When RbNaRuO4 (space group P21/m) is calculated with DFT-r2SCAN, the total magnetic moment per atom is 0.00 μ_B/atom. We ran DFT-r2SCAN on La4ZnSn3 (space group Pmm2) and found that its total magnetic moment per atom is 0.00 μ_B/atom. When L12 FePd3 (space group Pm-3m) is calculated with BEEF-vdW, the total magnetic moment per atom is 1.07 μ_B/atom. When FePd3 (Pm-3m) is measured, the saturation moment per atom is 1.1 μB (Cu3Au type, polycrystal, atomically ordered, extrapolated to 0 K, magnetisation). When L12 Ni3Co ((001) plane strained biaxially by +1.6%) is calculated with DFT-HSE06 (remark: doubtful: the cells may be in different spin or electronic states, so their differences needn't come from the stated change), the total magnetic moment per atom is 1.20 μ_B/atom. When unstrained Ni3Co (Fm-3m) is measured, the saturation moment per atom is 0.9 μB (extrapolated to 0 K and infinite field, magnetic induction). We ran DFT-HSE06 on the monoclinic La2ScTiO6(0 1 0) surface (space group P2_1/c, No. 14) (5.7 Å thick film) and found that its total magnetic moment per atom is 0.10 μ_B/atom. We ran r2SCAN+U+rVV10 on triclinic Rb2KWCl8 (space group P-1, No. 2) and found that its total magnetic moment per atom is 0.08 μ_B/atom. When trigonal K3NaRu2O8 (space group P-3m1, No. 164) is calculated with DFT-r2SCAN, the total magnetic moment per atom is 0.00 μ_B/atom. When CaCu3Ga2Ru2O12 (space group Pn-3) is calculated with r2SCAN+U, the total magnetic moment per atom is 0.15 μ_B/atom.